DFT results

## CdZn3 (space group P63/mmc)
r2SCAN+rVV10 results
heat of formation: 0.07 eV/atom